First-principles data

* CNH₆F in R3m, biaxial ε∥ = +1.5%, (0001) plane: LDA calculated band gap 6.1 eV
* LiCu2F4 in P21/m: r²SCAN shortest Li–F bond length 1.92 angstrom, shortest Cu–F bond length 1.94 angstrom
* CaBi₂ in Cmcm, mobile electrons: r²SCAN with spin–orbit coupling (remark: The undoped crystal's own electrons and holes change the coefficient by 10 μV/K or more up to 10²¹ per cm³ at 300 K, up to 10²¹ at 600 K and up to 10²¹ at 900 K, and the second set's often at heavier doping and lower temperature too. Those values hang on the overlap, and on giving electrons and holes the same relaxation time. r2SCAN can close a real gap) Seebeck coefficient S at T = 600 K and doping concentration 1e+18 cm⁻³ -32 μV/K, Seebeck coefficient S at T = 600 K and doping concentration 1e+19 cm⁻³ -32 μV/K, Seebeck coefficient S at T = 600 K and doping concentration 1e+20 cm⁻³ -31 μV/K, Seebeck coefficient S at T = 600 K and doping concentration 1e+21 cm⁻³ -21 μV/K
* glassy aluminum-nitrogen (50 at.% Al and 50 at.% N), Agᵢ, mean value for the sites sampled: HSE06 (remark: this method failed its lab check in oxides; a learned potential made the glass; only 1 of 6 sites gave a value) Hubbard correlation energy U_eff of the center with charge +1 3.25 eV